compound	symmetry	theory	result
TaV7	I4/mmm	HISS	cell volume (16 atoms) 218.8 Å³
InGe	P-1, triclinic	r2SCAN	unit cell volume (72 atoms) 1834 Å³; volume per atom 25.47 Å³
Sr2PdPtBi2	Pc	PBEsol	volume of the conventional unit cell 334.9 Å³; number of formula units Z 2
NiPd4	I4/mmm	r2SCAN	unit cell volume 141.6 Å³; number of atoms in the cell 10
Cs3KAg2As2	Pm, monoclinic	r2SCAN	unit cell volume 283.2 Å³; number of atoms in the cell 8
CuNiFeKrS4	P21/m, monoclinic	r2SCAN+rVV10	conventional cell volume (16 atoms) 321.1 Å³
FeCoPdNi	Pmmm	MACE-MPA-0 (machine-learned potential)	cell volume (Z = 1) 50.11 Å³
Fe3Si	Pm-3m, cubic	PBE	conventional cell volume (4 atoms) 46.01 Å³; volume per atom 11.50 Å³